orthorhombic RbAgFeF6 (space group No. 66) (transition: Néel) was studied in r2SCAN+U linear response, Monte Carlo, where its linear-response Néel temperature TN equals 285 K.

Within r²SCAN, tetragonal ScAsSe (space group No. 139) is found to have a mean Bader charge on scandium atoms of 1.73 e, a mean Bader charge on arsenic atoms of -0.53 e and a mean Bader charge on selenium atoms of -1.20 e.

Tl3MnV2F9 (space group P-3m1) was studied in r2SCAN+U shifted to the HSE06 gap, where its long-wavelength index of refraction equals 1.80, its ε_inf equals 3.26, its refractive index at 589 nm equals 1.84, its Δn (long-wavelength limit) equals 0.001, its double refraction for 589 nm light equals 0.001 and its direct absorption edge (α = 1 μm⁻¹) equals 3.46 eV.

Within PBEsol+U, monoclinic Pb4FeSb6S14 (space group No. 14) (on the r2SCAN+D3 structure) (remark: D3 may have made this false; on the structure from r²SCAN+D3) is found to have an ε_inf of 12.8.

Within HSE06 with spin–orbit coupling, electron carriers in orthorhombic tin monoxide (SnO) (space group No. 29) is found to have a highest power factor normalised by the relaxation time at 300 K with a Seebeck coefficient of magnitude no less than 100 microvolts per K of 11 ×10¹⁰ W/(m K² s) and a highest power factor normalised by the relaxation time at 600 K with a Seebeck coefficient of magnitude no less than 100 microvolts per K of 42 ×10¹⁰ W/(m K² s).

orthorhombic SrMg7Al5 (space group No. 44) was studied in r²SCAN, where its cell volume per atom equals 21.4 Å³ per atom.

Within GGA-PBEsol, tetragonal Ti2NbSb (space group No. 123) is found to have a DOS within ~0.2 eV of EF of 0.794 states/eV per atom, an average Fermi velocity of 3.159 10⁵ m/s, a G_VRH of 72.84 GPa, a VRH-averaged elastic modulus E of 186.2 GPa, a c11 of 216.1 GPa and a c12 of 110.6 GPa.

Within r2SCAN shifted to the HSE06 gap, Ga2Ge2O7 (space group P21/c) is found to have a refractive index at 589 nm for light polarized at 40° to a of 1.78, a nb(589 nm) of 1.79 and a principal index of refraction at λ = 589 nm with vibration direction 27° from c of 1.80.

marcasite-type osmium ditelluride (at 300 K) was studied in r²SCAN, where its frequency below which phonons contribute 50% of κL in 100 nm grains equals 98 1/cm and its frequency below which phonons contribute 90% of κL in 100 nm grains equals 155 1/cm.

monoclinic C14H16O4Se (space group No. 15) was studied in r2SCAN+rVV10, where its electron effective mass m* equals 5.40 m_0.

FeNi9Zn2 (space group P4/mmm) was studied in r²SCAN, where its calculated bandgap equals 0.00 eV.

monoclinic Tl2UO2F4 (space group No. 12) was studied in r2SCAN+rVV10, where its electron effective mass at 3° from the c axis equals 33 m_0 and its b-axis electron effective mass equals 42 m_0.

monoclinic ZnAsS3 (space group No. 12) (+1.5% biaxial strain in the (001) plane) was studied in HSE06+D3, where its cell volume per atom equals 21.6 Å³ per atom.

rhombohedral SrSn2N2 (space group No. 166) was studied in SevenNet-l3i5+D3(BJ) (machine-learned potential) (remark: doubtful: it relaxed to a cell whose proportions differ from the given one's by over 8%), where its lowest optical phonon frequency at Γ (imaginary shown as negative) equals 57.72 1/cm.

tetragonal Hg3ZnSe4 (space group No. 121) was studied in r2SCAN+rVV10, where its volume-normalized absorption cross section of a small nanosphere in water (400–700 nm) equals 9.9 μm²/μm³ and its volume-normalized absorption cross section of a small nanosphere in water (700–1350 nm) equals 2.5 μm²/μm³.

Within r²SCAN, the (100) surface of YScO3 (space group Pnma) (ending in 2 O over YO) is found to have an out-of-plane displacement of outer oxygen atoms (positive away from the slab centre) of -0.30 Å.